Computed values

| Crystal | Symmetry | Method | Result |
|---|---|---|---|
| ZrNi5Si2 | Immm | r2SCAN | partial DOS of Zr 4d states at EF per eV and Zr atom 0.67; partial DOS of Ni 3d states at EF per eV and Ni atom 0.68; partial DOS of Si 3p states at EF per eV and Si atom 0.29 |
| Zr3Cu4Ge4 | Immm | r2SCAN | partial DOS of Zr 4d states at EF per eV and Zr atom 1.14; partial DOS of Cu 3d states at EF per eV and Cu atom 0.10; partial DOS of Ge 4s states at EF per eV and Ge atom 0.017; partial DOS of Ge 4p states at EF per eV and Ge atom 0.14 |
| Hf6SnC | R-3 | r2SCAN | partial DOS of Hf 5d states at EF per eV and Hf atom 0.71; partial DOS of Sn 5s states at EF per eV and Sn atom 0.009; partial DOS of Sn 5p states at EF per eV and Sn atom 0.095; partial DOS of C 2p states at EF per eV and C atom 0.14 |
| Y3Co4Ge4 | Immm | r2SCAN | partial DOS of Y 4d states at EF per eV and Y atom 0.56; partial DOS of Co 3d states at EF per eV and Co atom 0.80; partial DOS of Ge 4s states at EF per eV and Ge atom 0.016; partial DOS of Ge 4p states at EF per eV and Ge atom 0.36 |